ScZrAl2 in No. 123
functional: r²SCAN
reflectance (450 nm): 48 %
reflectance (550 nm): 50 %
reflectance (633 nm): 50 %
reflectance (650 nm): 50 %

Sr3Pd2Au in No. 65
functional: r²SCAN
reflectance (450 nm): 49 %
reflectance (550 nm): 56 %
reflectance (633 nm): 57 %
reflectance (650 nm): 57 %

Cu2AgGa in No. 59
functional: r²SCAN
reflectance (450 nm): 41 %
reflectance (550 nm): 71 %
reflectance (633 nm): 84 %
reflectance (650 nm): 85 %

LaRh6Si3Sb in No. 187
functional: r²SCAN
reflectance (450 nm): 49 %
reflectance (550 nm): 51 %
reflectance (633 nm): 53 %
reflectance (650 nm): 53 %

CrCoIrAl in No. 216
functional: r²SCAN
reflectance (450 nm): 57 %
reflectance (550 nm): 50 %
reflectance (633 nm): 48 %
reflectance (650 nm): 47 %